Crystal	Symmetry	Method	Remark	Result
CsCaInS3	Cmcm	optB88-vdW	-	net moment per formula unit 0.00 μB
YPb2SbO6	C2/c	r2SCAN+rVV10	-	total magnetic moment per formula unit 0.00 μB
NiPtMn2	P4/mmm	RPBE	not the ground state; doubtful: it relaxed to a cell whose proportions differ from the given one's by over 8%	net moment m per formula unit 9.03 Bohr magnetons
Mg2MnGa3	Cmcm	r2SCAN meta-GGA	-	magnetic moment 0.00 μB per formula unit
FeGeF7	Imma	r2SCAN+U+rVV10	-	total spin moment per formula unit 0.00 μB
Pd2RhH5	I-4m2	r2SCAN meta-GGA	-	total magnetic moment per formula unit 0.00 μB
SnZn2SiN4	Pc	r2SCAN+rVV10	-	net moment m per formula unit 0.00 Bohr magnetons
AuTi2ZrO	P4/mmm	r2SCAN meta-GGA	-	net moment per formula unit 0.00 μB
Zr3Pd4Bi4	P-43m	r2SCAN meta-GGA	-	total magnetic moment 0.00 μB/formula unit
AlFeU	P-62m	DFT-LDA	-	magnetic moment per formula unit 0.00 μB
Sn2InAgS6	P-31m	HSE06 hybrid DFT	-	net moment 0.00 μB/formula unit
ZnRaOS	Cmcm	r2SCAN meta-GGA	-	total magnetic moment 0.00 μB per formula unit
SrICl	Pnma	r2SCAN+rVV10	-	total spin moment per formula unit 0.00 μB
CsLi5O3	Pmma	DFT (PBE)	-	magnetic moment 0.00 μB/formula unit
V2Ca2O7	C2/m	r2SCAN+U	-	magnetic moment 0.00 μB/formula unit
NiCo2Ge2	Pmma	r2SCAN meta-GGA	-	magnetic moment 0.74 μB per formula unit
CdIn4Al2As4Se4	I-4m2	r2SCAN+rVV10	-	magnetic moment 0.00 μB/formula unit
FeNiGe	P21/m	r2SCAN meta-GGA	-	magnetic moment per formula unit 2.71 μB
Ti4CoAg	P4/mmm	WC	-	total magnetic moment 0.41 μB/formula unit
NiFe7	C2/m	DFT-LDA	another spin order may be lower	net moment per formula unit 14.52 μB
CdHg3Te4	P-43m	r2SCAN meta-GGA	-	net moment 0.00 μB/formula unit
ZnAuMn	I4mm	r2SCAN meta-GGA	-	total spin moment 4.39 μB per formula unit
FeHfSi	Pnma	r2SCAN meta-GGA	-	magnetic moment 2.00 μB/formula unit
Ti3O5	Cmcm	r2SCAN meta-GGA	-	magnetic moment per formula unit 2.00 μB
MnLaSbO6	P312	HISS	other calculations of this phase find no net moment	total spin moment per formula unit 3.00 μB
MnTe	F-43m	r2SCAN meta-GGA	other calculations of this phase find no net moment	magnetic moment 5.0 μB per formula unit
CuLi6F8	I4/mmm	r2SCAN+U	-	net moment per formula unit 0.00 μB
Mn2Y4Zn3Mg3	I4/mmm	r2SCAN meta-GGA	another spin order may be lower	magnetic moment 7.51 μB per formula unit
MgCePO	R-3m	DFT (PBEsol)	another spin order may be lower	total magnetic moment 1.0 μB/formula unit
SmCsP2S6	P21	r2SCAN meta-GGA	4f moments left out	magnetic moment 0.00 μB per formula unit
WLu6O12	R-3	HSE06 hybrid DFT	-	total magnetic moment 0.00 μB per formula unit
LaNiPoO6	C2	r2SCAN+U	-	total spin moment 1.00 μB per formula unit